rhombohedral Li₄NCl (R3̄m), -1% biaxial strain in the (0001) plane
functional: DFT (LDA)
average electron effective mass: 0.41 m0

rhombohedral AuSc₆O₁₂ (R3̄)
functional: DFT (r2SCAN)
Au-5d N(EF) per eV per Au atom: 0.16
Sc-3d N(EF) per eV per Sc atom: 0.047
O-2p N(EF) per eV per O atom: 0.56

hexagonal SrPtP (P6̄m2)
functional: AM05
calculated band gap: 0.00 eV

monoclinic Na₂ZnCl₂F₂ (C2/m)
functional: DFT (r2SCAN)
Vzz at the Na nucleus: 0.72 ×10²¹ V/m²
EFG asymmetry parameter η at the Na site: 0.22
Na NQCC (absolute value): 1.82 MHz
position of the highest-frequency peak in the sodium NQR spectrum: 0.919 MHz
Vzz at the Zn nucleus: -8.22 ×10²¹ V/m²
EFG asymmetry parameter η at the Zn site: 0.04

InₓGa₁₋ₓP (x = 0.625)/GaAs interface on a (001) GaAs substrate
functional: HSE06 with spin–orbit coupling
CBM of GaAs relative to In₀.₆₂₅Ga₀.₃₇₅P: -0.040 eV
VBM of In₀.₆₂₅Ga₀.₃₇₅P relative to GaAs: -0.401 eV
calculated band gap of In₀.₆₂₅Ga₀.₃₇₅P: 1.745 eV
calculated band gap of GaAs: 1.304 eV

LuGdO₃ (Ia3̄), substitutionally disordered alloy
functional: DFT (r2SCAN)
ΔE_mix: 9.1 meV atom⁻¹
regular-solution interaction parameter: 0.091 eV per shared site
net spin moment ms: 0.00 μB/atom
volumetric mass density: 8.53 g cm⁻³
(V − V_Vegard)/V_Vegard: 0.0 %

monoclinic BaMg₃TiN₄ (Cm)
functional: DFT (r2SCAN)
single-crystal elastic constant C11: 181 GPa
single-crystal elastic constant C12: 84.7 GPa
single-crystal elastic constant C13: 59.7 GPa
single-crystal elastic constant C22: 220 GPa
single-crystal elastic constant C23: 79.1 GPa
single-crystal elastic constant C33: 186 GPa

rhombohedral LaAuTeS (R3̄m), positive charge carriers (holes)
functional: r2SCAN with spin–orbit coupling
remark: The undoped crystal's own electrons and holes change the coefficient by 10 μV/K or more up to 10¹⁹ per cm³ at 300 K, up to 10²⁰ at 600 K and up to 10²⁰ at 900 K, and the second set's often at heavier doping and lower temperature too. Those values, of which some even have their sign reversed, hang on the gap, and on giving electrons and holes the same relaxation time. r2SCAN can close a real gap
peak thermoelectric power factor per relaxation time at 600 K for a thermopower magnitude of 100 μV/K or more: 10 ×10¹⁰ W/(m K² s)
peak thermoelectric power factor per relaxation time at 900 K for a thermopower magnitude of 100 μV/K or more: 25 ×10¹⁰ W/(m K² s)

orthorhombic CsMnZrF₇ (Cmcm)
functional: r2SCAN+U
remark: has imaginary modes
most negative phonon frequency: -16 cm⁻¹
maximum phonon frequency: 569 cm⁻¹

orthorhombic Fe₂Ni (Immm)
functional: r2SCAN with spin–orbit coupling
orbital magnetic moment of nickel with spins along the a axis: 0.050 Bohr magnetons
μ_orb of Ni (spins ∥ b): 0.059 Bohr magnetons

cubic CuMnCr₄Se₈ (F4̄3m)
functional: DFT (r2SCAN)
magnetic moment per atom: 1.14 μB/atom

orthorhombic BaLaCuTeSe₂ (Cmcm), electron transport
functional: HSE06 with spin–orbit coupling
600 K Seebeck coefficient when doped to 1e+18 carriers per cubic centimeter: -519 μV/K
600 K Seebeck coefficient when doped to 1e+19 carriers per cubic centimeter: -322 μV/K
600 K Seebeck coefficient when doped to 1e+20 carriers per cubic centimeter: -143 μV/K

orthorhombic RbLaF₄ (Pnma)
functional: DFT (r2SCAN)
energy above the hull (EAH): 0.0 meV atom⁻¹
cohesive energy Ec: 5.37 eV/atom
volumetric mass density: 4.96 g cm⁻³

orthorhombic Ru₆Al₅Si (Cmmm)
functional: DFT (r2SCAN)
absorptive part of the interband relative permittivity at 0.5 eV: 22
absorptive part of the interband relative permittivity at 0.75 eV: 6.4
absorptive part of the interband relative permittivity at 1 eV: 3.3
absorptive part of the interband relative permittivity at 1.25 eV: 2.1
absorptive part of the interband relative permittivity at 1.5 eV: 1.5
absorptive part of the interband relative permittivity at 2 eV: 2.5

beta-magnesium sulfate, at 300 K
functional: DFT (r2SCAN)
intragranular κ_lat along the a axis (grain size 100 nm): 3.5 W/(m·K)
b-axis lattice thermal conductivity of a single 100 nm grain: 4.6 W/(m·K)
κL along c in a single 100 nm grain: 4.1 W/(m·K)

orthorhombic niobium pyrophosphate (Pca2₁)
functional: DFT (r2SCAN)
Vzz at the Nb nucleus: 7.98 ×10²¹ V/m²
EFG asymmetry parameter η at the Nb site: 0.06
Nb NQCC (absolute value): 61.8 MHz
position of the highest-frequency peak in the niobium NQR spectrum: 10.3 MHz

trigonal LiPbNpBr₆ (P3̄1c)
functional: r2SCAN+U
magnetization: 0.16 T

monoclinic Sr₇Mg₁₆CdP₁₆ (Cm)
functional: r2SCANh
volumetric mass density: 2.92 g cm⁻³
E_compound − E_competing phases: 23 meV atom⁻¹

monoclinic C₃H₇N₁₁O₂ (Cc)
functional: r2SCAN with spin–orbit coupling
spin splitting of the valence band: 0.00 meV
conduction-electron spin splitting: 0.00 meV

monoclinic Sr₂TiO(PO₄)₂ (Cc), Cl_O, site 4a at 0.0 0.21 0.0
functional: r2SCAN with HSE06 band edges
remark: further charges may be stable
ε(0/1+) − Ev: 3.49 eV
Ec − ε(0/1+): 1.05 eV

orthorhombic Ca₂CuAu₂ (Immm)
functional: DFT (r2SCAN)
Cu NQCC (absolute value): 28.4 MHz
position of the highest-frequency peak in the copper NQR spectrum: 14.2 MHz

tetragonal HfPdAu (I4mm)
functional: DFT (r2SCAN)
volume-normalised absorption cross-section of a small spherical particle in water over 400–700 nm: 8.9 μm²/μm³
volume-normalised absorption cross-section of a small spherical particle in water over 700–1350 nm: 7.8 μm²/μm³

monoclinic SrCr(AsO₄)₂ (C2/m)
functional: r2SCAN+U
Néel temperature: 2.5 K
mean-field ordering temperature: 14 K
Curie–Weiss θ: -11 K

tetragonal Ca₂Pt₄CuAs₃ (P4̄m2)
functional: DFT (r2SCAN)
avg. Bader charge (Ca): 1.47 e
avg. Bader charge (Pt): -0.77 e
avg. Bader charge (Cu): 0.17 e
avg. Bader charge (As): -0.01 e

tetragonal HfZnAl₂ (P4/mmm)
functional: r2SCAN+rVV10
width of the spectral range with hyperbolic behavior: 0.00 eV
C*: 3
CIELAB L*: 78
red–green coordinate a*: -2
b*: -2
lowest plasma energy Ep over electric-field directions: 5.79 eV

tetragonal MgHg₂CdTe₄ (I4̄2m), electron transport
functional: r2SCAN with spin–orbit coupling
remark: The undoped crystal's own electrons and holes change the coefficient by 10 μV/K or more up to 10¹⁸ per cm³ at 900 K, and the second set's often at heavier doping and lower temperature too. Those values hang on the gap, and on giving electrons and holes the same relaxation time. r2SCAN usually makes a gap too narrow. HSE06 gives these bands a gap of 0.85 eV
900 K Seebeck coefficient when doped to 1e+18 carriers per cubic centimeter: -257 μV/K
900 K Seebeck coefficient when doped to 1e+19 carriers per cubic centimeter: -154 μV/K

monoclinic RbPb(CO₃)₂ (C2/c)
functional: hybrid DFT (HSE06)
calculated Eg (with SOC): 0.00 eV

monoclinic Cs₂Fe(SO₄)₂·6H₂O (P2₁/c)
functional: r2SCAN+U
energy above the hull (EAH): 0.0 meV atom⁻¹
volumetric mass density: 2.82 g cm⁻³
experiment: density = 2.791 g/cm³ (293 K)

tetragonal TiTa₂Fe₄IrSn₃ (I4̄m2)
functional: DFT-PBEsol
largest atomic magnetic moment: 0.97 Bohr magnetons
magnetization: 0.00 T
unsigned degree of spin polarisation at EF: 0.00 %
energy advantage of parallel spin alignment over the best alternative arrangement: -21 meV per magnetic atom

rhombohedral MgHgO₂ (R3̄m)
functional: r2SCAN with HSE06 band edges
remark: only lower bounds
p-type Fermi-level pinning energy relative to the valence band maximum: -0.07 eV
depth of the n-type pinning level below EC: -0.50 eV

Ca2BiF (P21/c), interstitial F, in the growth that favours it most
functional: r2SCAN+rVV10 with HSE06 band edges
remark: further charges may be stable
defect formation energy E^f for a mid-gap Fermi level: 0.97 eV

tetragonal Cs₅AsP₄Se₁₂ (P4₂/m)
functional: r2SCAN+rVV10 shifted to the HSE06 gap
calculated absorption edge offset above Eg: 0.35 eV
photon energy hν at the 10 per micron onset of direct absorption: 3.06 eV
absorption coefficient at 589 nm from direct transitions: 0.00 per μm
ideal solar cell efficiency η (thickness L = 0.5 μm, direct absorption): 8.1 %